{"formula": "Ir₂Sn₃", "sg": "P6₃/mmc, no. 194", "xc": "r2SCAN", "conventional cell volume (Z = 2) [Å³]": 206.4}
{"formula": "InAlO₃", "sg": "R3c, no. 161", "xc": "PBEsol", "conventional cell volume (hexagonal axes) [Å³]": 306.4, "number of atoms in the cell": 30}